Compound & Space group & Case & Functional & Result \\
\hline
triclinic HgSrB2O5 & P-1 & gap: HSE06, wavelength: 589, thickness: 500 & r2SCAN with independent particles and HSE06's gap & variation of the optical absorption onset with polarisation 0.58 eV; optical absorption coefficient α at 589 nm 0.00 per μm; photovoltaic efficiency limit for an absorber thickness of 500 nm 0.0 %; high-frequency dielectric constant ε_∞ in the independent-particle approximation 3.05; Abbe number (ν_d) 40.4 \\
Rb2VSe3 & C2/m & gap: HSE06, wavelength: 589, thickness: 500 & r2SCAN+rVV10 with independent particles and HSE06's gap & variation of the optical absorption onset with polarisation 0.45 eV; optical absorption coefficient α at 589 nm 0.00 per μm; photovoltaic efficiency limit for an absorber thickness of 500 nm 11.1 %; high-frequency dielectric constant ε_∞ in the independent-particle approximation 4.53 \\
monoclinic Ga2Se5 & C2/m & - & r2SCAN with independent particles and HSE06's gap & variation of the optical absorption onset with polarisation 0.29 eV; high-frequency dielectric constant ε_∞ in the independent-particle approximation 9.99; photovoltaic efficiency limit for an absorber thickness of 500 nm 14.0 %; optical absorption coefficient α at 589 nm 0.00 per μm \\